Calculated properties

When Ba2 F11 Ga2 K1 (space group I4/mmm, No. 139) is calculated with r2SCAN, the field gradient Vzz (K) is -0.90 ×10²¹ V/m², the field gradient's asymmetry (K) is 0.00, the quadrupole coupling size (K) is 1.31 MHz, the highest NQR line (K) is 0.656 MHz, the field gradient Vzz (Ba) is -3.54 ×10²¹ V/m² and the field gradient's asymmetry (Ba) is 0.00.
We ran r2SCAN on CaPtAl3 (space group Pnma) and found that its field gradient Vzz (Ca) is 2.16 ×10²¹ V/m², its field gradient's asymmetry (Ca) is 0.46, its quadrupole coupling size (Ca) is 2.13 MHz and its highest NQR line (Ca) is 0.446 MHz.